BrCo2Na5S4 [I4mm] | r²SCAN | maximum phonon frequency 344 cm⁻¹ | highest Γ-point LO phonon wavenumber 334 cm⁻¹ | first moment of the normalized phonon density of states 174 cm⁻¹ | Debye temperature from the first moment of the phonon density of states 333 K | width of the largest phonon bandgap 22 cm⁻¹ | vibrational energy at 0 K 32.3 meV/atom
zinc gallium selenide [P-42m], at 600 kelvin | r²SCAN | κ_ph 4.7 W/(m·K) | k_L (no isotope scattering) 4.8 W/(m·K) | phonon thermal conductivity κ_ph in grains of size 100 nm 3.1 W/(m·K) | thermal diffusivity α (lattice only) 2.8 mm²/s | C_V per unit volume 1.70 MJ/(m³ K) | mode-heat-capacity-weighted average anharmonic linewidth as a percentage of frequency 1.6